With DFT (r2SCAN), we obtain for the 193Ir Mössbauer spectrum of Zr₄IrCu (Cmmm) an isomer shift against Ir metal (Ir) of 2.17 mm/s.